Simulation summary

Crystal, Symmetry, System, Theory, Remark, Result
La2CoP, "Amm2, no. 38", -, r2SCAN meta-GGA, -, small-sphere absorption in water over the 400–700 nm range 18 μm²/μm³; small-sphere absorption in water over the 700–1350 nm range 5.7 μm²/μm³
SmAgSi, "P-62m, no. 189", -, HSE06 hybrid DFT, 4f levels left out, calculated band gap 0.00 eV
Y2Fe12P7, P-6, -, r2SCAN meta-GGA, -, orbital-resolved DOS at EF for Y 4d (eV⁻¹ per Y atom) 0.25; orbital-resolved DOS at EF for Fe 3d (eV⁻¹ per Fe atom) 0.61; orbital-resolved DOS at EF for P 3p (eV⁻¹ per P atom) 0.088
CuAsO3, "R-3, no. 148", positive charge carriers (holes), HSE06 + spin-orbit coupling, "The holes are so heavy that they may hop rather than move in bands, which the calculation assumes", absolute Seebeck coefficient S(T = 900 K) at doping level N = 1e+18 cm⁻³ -373 μV/K; absolute Seebeck coefficient S(T = 900 K) at doping level N = 1e+19 cm⁻³ -201 μV/K; absolute Seebeck coefficient S(T = 900 K) at doping level N = 1e+20 cm⁻³ 468 μV/K; absolute Seebeck coefficient S(T = 900 K) at doping level N = 1e+21 cm⁻³ 308 μV/K
ZrRh2Ir, "P4/mmm, no. 123", -, r2SCAN meta-GGA, -, volume 15.3 Å³/atom
ZnGa2Te4(100) (I-4)/BaHCl(001) (P4/nmm) heterostructure, -, -, r²SCAN+rVV10 with HSE06 band edges, -, Ev(ZnGa2Te4) - Ev(BaHCl) 0.58 eV; Ec(ZnGa2Te4) - Ec(BaHCl) -2.31 eV
Na4US5, I4/m, -, r2SCAN meta-GGA, -, electric field gradient Vzz at Na 0.79 ×10²¹ V/m²; (Vxx − Vyy)/Vzz at the Na site 0.06; unsigned quadrupole coupling constant (QCC) of Na 1.99 MHz; max. NQR freq. (Na) 0.994 MHz; electric field gradient Vzz at U 26.3 ×10²¹ V/m²; (Vxx − Vyy)/Vzz at the U site 0.00
MgRuPtGa, "F-43m, no. 216", -, r2SCAN meta-GGA, -, L* 76; a* value 0.00; b* value 5; chroma C* 5